PBE gives the Be-Ta compound Be<sub>12</sub>Ta (#139) a unit cell volume of 226.5 Å³ and a number of atoms in the cell of 26.

MACE-MPA-0+D3(BJ) (machine-learned potential) gives indium aluminum nitride (InAl<sub>2</sub>N<sub>3</sub>) (#156) a unit cell volume of 71.92 Å³, a number of formula units Z of 1 and a volume per atom of 11.99 Å³.

r2SCAN+rVV10 predicts that the Ti-Ni-Bi compound Ti<sub>2</sub>Ni<sub>3</sub>Bi<sub>3</sub> (#151) has a unit cell volume of 927.4 Å³ and a number of formula units Z of 6.

EAM (force field) predicts that the Ni-Pd compound NiPd (#187) has a unit cell volume (Z = 1) of 26.53 Å³.

PBE predicts that TaPb2CGe2 (P3m1) has a unit cell volume (6 atoms) of 136.8 Å³ and a volume per atom of 22.80 Å³.

r2SCAN gives the Ba-Pd-Ag-In compound BaPdAgIn (#160) a unit cell volume (hexagonal axes, 12 atoms) of 329.0 Å³.

PBEsol predicts that aluminum gallium nitride (AlGa<sub>4</sub>N<sub>5</sub>) (#87) has a unit cell volume of 183.6 Å³, a number of formula units Z of 2 and a volume per atom of 9.181 Å³.

rev-vdW-DF2 gives lithium chloride (LiCl) (#139) a unit cell volume (8 atoms) of 161.1 Å³ and a volume per atom of 20.14 Å³.

MACE-MPA-0 (machine-learned potential) predicts that indium gallium telluride (InGa<sub>2</sub>Te<sub>2</sub>) (#8) has a unit cell volume (10 atoms) of 277.1 Å³.

PET-OMAD-S (machine-learned potential) gives tantalum phosphide (TaP<sub>2</sub>) (#12) a unit cell volume (12 atoms) of 186.8 Å³.

rigid-ion Morse (force field) gives normal spinel Mg<sub>2</sub>O<sub>4</sub>Ti (#227) a unit cell volume (Z = 8) of 605.4 Å³ and a volume per atom of 10.81 Å³.

r2SCAN gives scandium antimonide (Sc<sub>3</sub>Sb<sub>2</sub>) (#129) a unit cell volume (Z = 2) of 242.4 Å³.